PdGaSn (F-43m, no. 216) / MS-B86bl / unit cell volume 239.4 Å³ / number of formula units Z 4
Cu2Hg2SnO5 (P-1) / r2SCAN+rVV10 / conventional cell volume 290.0 Å³ / number of atoms in the cell 20